Simulation summary

Mg$_{2}$Ti$_{3}$GaO$_{8}$ in R$\bar{3}$m / SevenNet-0 (machine-learned potential) / unit cell volume (hexagonal axes, Z = 3) 466.9 Å³
LiPbSn in P63/mmc / AM05 / cell volume V (Z = 2) 154.3 Å³ / volume per atom 25.71 Å³